Calculated properties

compound  symmetry  method  remark  result
AlInMn$_4$B$_4$  Cmmm, No. 65  r2SCAN  -  volume of the unit cell 211.3 Å³; number of formula units Z 2
Ga$_4$Cu$_4$Ca$_3$  I$\bar{4}$3m, No. 217  PBEsol  -  volume of the unit cell (Z = 2) 410.0 Å³
yttrium orthoaluminate (YAlO$_3$)  Pnma, No. 62  HSE06  -  volume of the unit cell 202.6 Å³; number of formula units Z 4
B1 rubidium chloride  -  MACE-MPA-0 (machine-learned potential)  -  volume of the unit cell (Z = 4) 296.1 Å³; volume per atom 37.01 Å³
rock-salt magnesium sulfide  Fm$\bar{3}$m, No. 225  PBE  -  volume of the unit cell (Z = 4) 142.9 Å³; volume per atom 17.87 Å³
V5O6(BO3)  Cmc21  r²SCAN+U  -  volume of the unit cell 777.6 Å³; number of formula units Z 4
Ga$_2$PSb  I$\bar{4}$2d, No. 122  HSE12  -  volume of the unit cell 385.6 Å³; number of formula units Z 4; volume per atom 24.10 Å³
ZrFe$_2$SrO$_6$  Pmn2$_1$, No. 31  rigid-ion Morse (force field)  not the ground state  volume of the unit cell 224.0 Å³; number of atoms in the cell 20
Zr3TiN5  Cmcm  r2SCAN  -  volume of the unit cell (Z = 4) 417.6 Å³
Ba$_3$O$_2$Br  P2$_1$/m, No. 11  r²SCAN+rVV10  -  volume of the unit cell (Z = 2) 399.6 Å³
Pb$_4$S$_6$SeTe  R3m, No. 160  PET-OMat-S (machine-learned potential)  -  volume of the unit cell (hexagonal axes, 36 atoms) 1141 Å³
rutile molybdenum dioxide  -  PET-OMat-S (machine-learned potential)  -  volume of the unit cell 71.92 Å³; number of atoms in the cell 6; volume per atom 11.99 Å³
scheelite-type KO$_4$I  -  PBEsol  -  volume of the unit cell (24 atoms) 416.4 Å³
Cu$_3$PdAu$_2$  P4/mmm, No. 123  r2SCAN  -  volume of the unit cell 84.61 Å³; number of formula units Z 1
CuY$_2$Te  R3m, No. 160  rev-vdW-DF2  -  volume of the unit cell (hexagonal axes) 319.4 Å³; number of formula units Z 3
HgMgSe$_2$  C2/m, No. 12  PET-OMat-S (machine-learned potential)  -  volume of the unit cell 366.7 Å³; number of formula units Z 4
Mn$_2$BaSb$_2$  I4/mmm, No. 139  r2SCAN  -  volume of the unit cell (10 atoms) 281.7 Å³
GaCoTb  Pnma, No. 62  r2SCAN  -  volume of the unit cell 211.8 Å³; number of atoms in the cell 12; volume per atom 17.65 Å³
Al$_3$CuPd$_3$Pt  P4mm, No. 99  r2SCAN  -  volume of the unit cell 111.7 Å³; number of formula units Z 1
zinc-blende mercury telluride  -  LDA  -  volume of the unit cell 265.8 Å³; number of atoms in the cell 8
MgNi$_2$Nb  P4/mmm, No. 123  OFR2  -  volume of the unit cell (4 atoms) 58.47 Å³
Pb$_4$SSe$_3$  P4/mmm, No. 123  SevenNet-l3i5 (machine-learned potential)  -  volume of the unit cell 234.7 Å³; number of formula units Z 1; volume per atom 29.34 Å³
SnGaGe$_2$  I$\bar{4}$2d, No. 122  r2SCAN  -  volume of the unit cell 413.0 Å³; number of formula units Z 4
Te4As3PSe2  Cm  rVV10  -  volume of the unit cell 551.6 Å³; number of formula units Z 2